At the vdW-DF2 level, WPt (space group Pmma, orthorhombic) shows a min. optical phonon freq. at Γ (imag. as negative) of 73.25 1/cm. At the revPBE0 level, Cs2RuZnC6N6 (space group Fm-3m, cubic) shows a theoretical minimum direct band gap of 6.942 eV. At the PET-OMat-S (machine-learned potential) level, α-WP2 (-3% (100) biaxial strain) shows an energy relative to the unstrained structure of 28.00 meV/atom and a mean biaxial stress (tension positive) of -10.53 GPa. According to r²SCAN+rVV10, CaAuBi2 (space group P4/nmm, tetragonal) has an energy width ΔE of the hyperbolic window of 0.00 eV and an average interband ε₂ between 800 and 2500 nm of 48. At the r2SCAN meta-GGA level, Mg2Zn4Ga5 (space group Immm) shows a DOS at the Fermi level of 0.33 per eV per atom. At the r²SCAN+D3(BJ) level, Na2AlBSe4 (space group I-4) shows a harmonic average of the effective mass of holes over crystal directions of 0.533 m₀. According to r2SCAN meta-GGA, NiAsS (space group Pmn21) has a stiffness matrix element C11 of 175 GPa, a stiffness matrix element C12 of 73.7 GPa, a stiffness matrix element C13 of 60.6 GPa, a stiffness matrix element C22 of 180 GPa, a stiffness matrix element C23 of 58.6 GPa and a stiffness matrix element C33 of 199 GPa. According to r2SCAN meta-GGA, ZrRu2Zn (space group P4/mmm) has a plasma frequency of 5.20 eV, a r.m.s. Fermi speed of 4.29 ×10⁵ m/s, a ρ·λ of 8.72 ×10⁻¹⁶ Ω m², a plasma frequency along the direction where it is lowest of 5.10 eV, a plasma frequency along the direction where it is highest of 5.41 eV and a resistivity × MFP along the best axis of 8.54 ×10⁻¹⁶ Ω m².